1. TeAsBr in C2/m, #12: rev-vdW-DF2 conventional cell volume 342.6 Å³, number of atoms in the cell 12
2. TiTaNbAl$_9$ in Fmm2, #42: r2SCAN conventional cell volume (Z = 4) 753.2 Å³
3. Zn$_2$SeTe in R3m, #160: r2SCAN conventional cell volume (hexagonal axes) 614.6 Å³, number of formula units Z 6, volume per atom 25.61 Å³
4. C$_{11}$H$_{21}$NO$_4$ in P2$_1$, #4: r2SCAN+rVV10 conventional cell volume 569.8 Å³, number of atoms in the cell 74, volume per atom 7.700 Å³
5. ZnPb3Te4 in P-43m: SevenNet-l3i5+D3(BJ) (machine-learned potential) conventional cell volume (8 atoms) 334.7 Å³
6. RbNaNiF$_6$ in F$\bar{4}$3m, #216: r2SCAN+U conventional cell volume (Z = 4) 523.1 Å³
7. CoZnO2 in P3m1: PBEsol conventional cell volume 137.6 Å³, number of atoms in the cell 12
8. CaYS2 in P63/mmc: SevenNet-0 (machine-learned potential) conventional cell volume 181.4 Å³, number of atoms in the cell 8
9. NdFe6Ga6 in Immm: r2SCAN conventional cell volume (Z = 2) 378.3 Å³, volume per atom 14.55 Å³
10. Hf$_3$TiC$_2$N$_2$ in Cmmm, #65: PBEsol conventional cell volume 181.4 Å³, number of atoms in the cell 16, volume per atom 11.34 Å³
11. Zr$_3$ZnO in Pm$\bar{3}$m, #221: r2SCAN conventional cell volume 86.10 Å³, number of atoms in the cell 5, volume per atom 17.22 Å³
12. Ni$_2$PdSn in Fm$\bar{3}$m, #225: optB88-vdW conventional cell volume (16 atoms) 230.2 Å³, volume per atom 14.39 Å³
13. HfMo$_2$N$_3$ in P6$_3$22, #182: PET-OMat-S (machine-learned potential) conventional cell volume 128.3 Å³, number of formula units Z 2, volume per atom 10.69 Å³
14. Sr$_2$SiO$_4$ in Fddd, #70: rigid-ion Morse (force field) conventional cell volume 875.3 Å³, number of formula units Z 8, volume per atom 15.63 Å³
15. SrAl$_2$O$_4$ in Ama2, #40: r2SCAN conventional cell volume (Z = 4) 385.6 Å³
16. Cu$_2$ZnPbS$_2$Se$_2$ in Fmm2, #42: optB88-vdW conventional cell volume 748.8 Å³, number of atoms in the cell 32
17. Y$_2$Ru$_3$Al in P6$_3$/mmc, #194: r2SCAN conventional cell volume (Z = 2) 216.4 Å³
18. Pb$_3$Bi$_2$Po$_2$S$_4$ in R$\bar{3}$m, #166: HSE06+D3 conventional cell volume (hexagonal axes, 33 atoms) 916.4 Å³
19. TiNb$_2$CN$_2$ in I4/mmm, #139: r2SCAN conventional cell volume 127.6 Å³, number of atoms in the cell 12
20. K2MgCrF6 in I4/mmm: CHGNet 0.3.0 (machine-learned potential) conventional cell volume 288.1 Å³, number of atoms in the cell 20
21. TiBeGe in I4/mmm, #139: r2SCAN conventional cell volume (Z = 4) 161.5 Å³
22. KVBrCl6 in C2: r2SCAN+rVV10 conventional cell volume (Z = 2) 518.6 Å³
23. Cs3Ru4P5 in C2/m: r2SCAN+rVV10 conventional cell volume (Z = 2) 577.9 Å³
24. Zr$_2$TeSe in P$\bar{1}$, #2: PBEsol conventional cell volume 171.4 Å³, number of formula units Z 2